Ag2CrO4 (Pnma) by PBE+U => unit-cell volume 407.7 Å³, number of formula units Z 4
ThCoB4 (Cmmm) by r²SCAN => unit-cell volume (24 atoms) 254.2 Å³
Ag5Pd (R32) by HSE03 => unit-cell volume (hexagonal axes, 18 atoms) 310.5 Å³, volume per atom 17.25 Å³
LiFe2Ni3Sb3 (Imm2) by r²SCAN => unit-cell volume 297.7 Å³, number of atoms in the cell 18
BaGaSi (P-6m2) by r²SCAN+rVV10 => unit-cell volume 79.17 Å³, number of atoms in the cell 3, volume per atom 26.39 Å³
Fe6Ge2Si (P-62m) by r²SCAN => unit-cell volume (9 atoms) 109.4 Å³
HfLa2P4Sc (P2/m) by r²SCAN => unit-cell volume 180.2 Å³, number of formula units Z 1, volume per atom 22.52 Å³
CaF2HfO2 (R3m) by LDA => unit-cell volume (hexagonal axes, Z = 3) 209.0 Å³, volume per atom 11.61 Å³
F6Na2V (C2/m) by PBE => unit-cell volume 259.4 Å³, number of formula units Z 2
Cd5STe4 (R3m) by Stillinger-Weber (force field) => unit-cell volume (hexagonal axes) 959.9 Å³, number of formula units Z 3
N2TiZr (R-3m) by LAK => unit-cell volume (hexagonal axes) 266.3 Å³, number of formula units Z 6
Al5Co4Ti (P4/mmm) by PBEsol => unit-cell volume 121.4 Å³, number of formula units Z 1